Ge3 Rh2 Ru1 Sc3 in Amm2, (0 1 1) slab, Rh termination above Ge
functional: r²SCAN
work function: 4.4 eV

Mo3 V1 in Fm-3m, (3 1 1) slab
functional: r²SCAN
work function: 3.8 eV

Cr2 Ru1 in Fd-3m, (3 3 1) slab
functional: r²SCAN
work function: 3.9 eV

Ca1 O3 V1 in C2/m, (1 1 0) slab, Ca termination above 2 O
functional: r²SCAN
work function: 2.8 eV

Ag1 Au4 Ga2 La1 in R-3m, (11-20) slab, slab thickness = 11.1 Å
functional: r2SCAN+D4
work function: 4.0 eV

Fe5 Si3 in Im-3m, (1 1 0) slab, Fe2Si2 termination above Fe3Si
functional: r²SCAN
work function: 4.5 eV

Fe1 Sb1 Te1 in P2_1/c, (1 1 -1) slab
functional: r²SCAN
work function: 4.8 eV

NaMn3O6 in C2/m, (010) surface, 16.9 Å film
functional: SOGGA
work function: 4.3 eV

Nd1 Sn1 Zn1 in P6_3/mmc, (0001) slab, Zn termination above Sn
functional: r²SCAN
work function: 4.7 eV

Ge2 Nd1 Rh2 in I4/mmm, (1 0 1) slab, half a layer of Nd termination above Rh
functional: r²SCAN
work function: 3.3 eV

Mg4 Zn3 in P6_3/m, (0001) slab, slab thickness = 4.6 Å
functional: HSE
remark: doubtful
work function: 3.9 eV

Mg1 Sb2 Sn2 in Cmc2_1, (1 0 0) slab, slab thickness = 7.1 Å
functional: GGA-PBEsol
work function: 4.2 eV

Bi1 Er1 Pt1 in F-43m, (1 1 1) slab, Bi termination above Pt
functional: r²SCAN
work function: 4.7 eV

Ru2GeP in P21/c, (110) surface
functional: r²SCAN
work function: 4.7 eV

Cu1 Sc1 Y1 in Pnma, (1 0 0) slab, Cu termination above Sc
functional: r²SCAN
work function: 3.4 eV

Ga10 Ni1 Y3 in Pmmm, (1 1 2) slab, spin polarization neglected
functional: r²SCAN
work function: 4.1 eV